Simulation summary

Q: What does r²SCAN give for Y5Ge4Se14 [C2/m, no. 12]?
A: The unit cell volume (Z = 2) is 1333 Å³.

Q: What does PBEsol give for PtNi5 [P-3m1, no. 164]?
A: The unit cell volume is 68.69 Å³ and the number of atoms in the cell is 6.

Task: estimate the r²SCAN result for HfNiCuAl [P6_3mc, no. 186].
Answer: unit cell volume (8 atoms) 116.6 Å³

Task: estimate the PBE result for LaF [Fm-3m].
Answer: unit cell volume 151.2 Å³ and number of formula units Z 4